Computed values

Cl1 Ga3 Li4 O12 Si3 (P-43n, No. 218) by r2SCAN → ΔE(VB1–VB2) 0.00 eV
Ge1 O6 Te1 Zn1 (P312, No. 149) by r2SCAN (remark: signs depend on the cell's orientation) → EO coefficient r22 0.56 pm/V, EO coefficient r41 0.21 pm/V